hexagonal Li2Co12P7 (No. 174); r²SCAN; density of states at the Fermi energy: 0.35 per eV per atom
tetragonal ScFeSi (No. 139); r²SCAN; density of states at the Fermi energy: 0.62 per eV per atom
monoclinic Zr2Ni3Zn9 (No. 15); r²SCAN; density of states at the Fermi energy: 0.40 per eV per atom
hexagonal BaZn3Sb3 (No. 176); r2SCAN+rVV10; density of states at the Fermi energy: 0.38 per eV per atom
tetragonal Mg2Ag5Sn (No. 139); r²SCAN; density of states at the Fermi energy: 0.28 per eV per atom
tetragonal CoAg2Zn5 (No. 139); r²SCAN; density of states at the Fermi energy: 0.21 per eV per atom
tetragonal CaCoGe3 (No. 107); r²SCAN; density of states at the Fermi energy: 0.36 per eV per atom
hexagonal Rb2GdF6 (No. 189); r²SCAN; density of states at the Fermi energy: 1.00 per eV per atom